At the r2SCAN level, Hf1 O4 Zn2 (No. 95) shows an incompressibility of 164 GPa.
According to r2SCAN shifted to the HSE06 gap, Cr3 Na4 Np1 S8 (No. 166) has a long-wavelength refractive index of 2.75, an ε_inf of 7.59, a long-wavelength refractive-index anisotropy of 0.595, a Δn(589 nm) of 0.966 and a photon energy hν at the 1 per micron onset of direct absorption of 1.25 eV.
At the r2SCAN+rVV10 level, cubic Ir3Ge7(100) grown on cubic titanium carbide (100) shows an interface separation energy of 2.07 J/m2, a d_min (film–substrate) of 1.98 Å and a work function difference (Ir3Ge7 minus TiC) of 0.0678 eV.
According to r2SCAN+rVV10, Ag2 Cl6 Ir1 K1 (No. 148) has a mean K Bader volume of 21.5 Å3, a mean Ag Bader volume of 20.2 Å3, a mean Ir Bader volume of 14.7 Å3 and a mean Cl Bader volume of 28.2 Å3.
According to PBEsol, a thin film exposing the (100) face of Co4 Ga3 V1 (~8 Å thick ({110} of the parent cubic lattice)) has a density of states within about 0.2 eV of the Fermi energy of 0.668 states/eV per atom and a maximum local spin moment of 0.000 μB.
According to r2SCAN+U, Al1 Co5 O8 (No. 166) (temp. 300 K) has a Λ_median of heat-carrying phonons of 180 nm, a v_median of heat-carrying phonons of 4.1 km/s and a median τ_ph (heat carriers) of 37 ps.
At the vdW-DF3-opt2 level, LaYIn2O6 (Pmn21) shows a hole eff. mass (directional harmonic avg.) of 1.155 mₑ.
According to optPBE-vdW, the (110) surface of V3C (Cmcm) (8.4 Å film) (remark: doubtful: it includes the strain energy of another functional's geometry) has a specific surface energy of 3.30 J/m2.
According to r2SCAN, Ba3 Cu2 P4 Zn2 (No. 164) has a Ba 5d partial density of states at the Fermi level per eV per Ba atom of 0.13, a Cu 3d partial density of states at the Fermi level per eV per Cu atom of 0.028, a Zn 3d partial density of states at the Fermi level per eV per Zn atom of 0.001 and a P 3p partial density of states at the Fermi level per eV per P atom of 0.038.
At the r2SCAN+rVV10 level, the (213) surface of In2PbTe (I-42d) shows a specific surface energy of 0.44 J/m2.
According to HSE06's gap, shifted by Allen-Heine-Cardona theory (r2SCAN) and a learned potential's expansion (of a structure that only it relaxed), zircon-type CaCrO4 has a band gap at room temperature using r2SCAN phonons of 3.06 eV.
At the r2SCAN level, Ga6 Rh1 Ru5 (No. 71) shows a stiffness coefficient c11 of 365 GPa, a stiffness coefficient c12 of 171 GPa, a stiffness coefficient c13 of 134 GPa, a stiffness coefficient c22 of 329 GPa, a stiffness coefficient c23 of 173 GPa and a stiffness coefficient c33 of 364 GPa.
According to r2SCAN, Cr1 Fe2 Ni1 (No. 119) has a first-neighbor distance r(Cr–Fe) of 2.51 Å and a first-neighbor distance r(Fe–Ni) of 2.51 Å.
At the PET-MAD-S 1.6 (machine-learned potential) level, Al3 Zn3 Zr2 (No. 47) ((100) in-plane biaxial strain of +1.5%) shows an elastic strain energy of 3.686 meV atom⁻¹ and an average of the two in-plane principal stresses (tension taken as positive) of 2.272 GPa.
According to r2SCAN, MgZrIrIn (F-43m) (remark: without LO-TO splitting) has a top zone-centre optical mode of 294 cm^-1.
At the r2SCAN level, C1 La2 Ni1 Pd1 (No. 123) shows a C_abs/V of a small sphere in water (400–700 nm) of 19 μm²/μm³ and a C_abs/V of a small sphere in water (700–1350 nm) of 6.5 μm²/μm³.
At the r2SCAN level, Cu1 Sc6 Zn3 (No. 11) shows a net magnetization of 0.00 μB per atom.
At the r2SCAN level, Cr2 Se3 (No. 163) shows a Se atomic magnetic moment μ(Se) of -0.14 μB.
According to r2SCAN, Cu5 Ge1 Pd4 (No. 2) has a theoretical band gap of 0.00 eV.
At the r2SCAN+rVV10 and r2SCAN level, As6 Ca8 Sr1 (No. 148) shows a position of the strongest infrared absorption band of 218 cm^-1, a maximum IR mode intensity of 1960 km/mol, a combined IR intensity of all vibrational modes of 4539 km/mol and a highest polar LO phonon frequency of 264 cm^-1.
At the AM05+U level, Cu2 Ni1 O4 Sn1 (No. 10) (spiral order, spins rotating in 90° steps) shows a maximum local spin moment of 1.764 μB and a magnetic energy difference E − E(FM start) of -2.128 meV per Ni atom.
According to r2SCAN, O3 Te1 Zn1 (No. 14) has an electron DOS effective mass of 0.72 mₑ, a conduction band effective density of states N_c at room temperature of 1.5e+19 per cm³, an energy separation to the next conduction band of 0.47 eV, a hole mass of 2.1 mₑ, a hole density-of-states effective mass of 3.8 mₑ and an effective density of states in the valence band at room temperature of 1.9e+20 per cm³.
According to PBEsol, V6Ga2C (Immm) has a frequency of the lowest Γ-point optical mode (negative values denote imaginary frequencies) of 85.58 cm^-1.
According to r2SCAN+rVV10, Cs1 Lu1 Rb2 Te3 (No. 12) has an EFG V_zz (Cs) of 1.25 ×10²¹ V/m², a η_Q(Cs) of 0.52, a magnitude of e²qQ/h at the Cs site of 0.104 MHz, a position of the highest-frequency peak in the cesium NQR spectrum of 0.022 MHz, an EFG V_zz (Lu) of 13.6 ×10²¹ V/m² and a η_Q(Lu) of 0.05.